DFT results

BaCrF5 in P212121 / r2SCAN+U / conduction-band effective mass: 35.00 mₑ
ordered Cd0.2Zn0.8S0.2Te0.8 in Imm2 / r2SCAN+rVV10 / conduction-band effective mass: 0.12 mₑ
Na2CaZrO4 in P2/m / r²SCAN / conduction-band effective mass: 1.30 mₑ
MgSn2I6 in C2/m / HSE06 / conduction-band effective mass: 0.42 mₑ
ordered Rb1.5K0.5WS4 in P-3m1 / r2SCAN+rVV10 / conduction-band effective mass: 2.00 mₑ
Na4Ag2BiAs in Amm2 / r²SCAN / conduction-band effective mass: 0.32 mₑ
BaB2SiO6 in R-3 / PBEsol (remark: doubtful: two programs disagree under PBEsol) / conduction-band effective mass: 1.40 mₑ
lithium orthoniobate in Pmn21 / mBEEF / conduction-band effective mass: 5.60 mₑ